Computed values

compound  space group  functional  formation energy relative to the convex hull [meV per atom]  cohesive energy E<sub>c</sub> [eV per atom]  DOS at E<sub>F</sub> [per eV per atom]  bare linear specific-heat coefficient γ<sub>b</sub> [mJ/(mol K²)]  density [g/cm^3]  formation energy with SOC [eV per atom]
Ag<sub>2</sub>Au<sub>8</sub>Zn  #12  DFT-r2SCAN  13  3.23  0.25  6.6  16.32  -0.082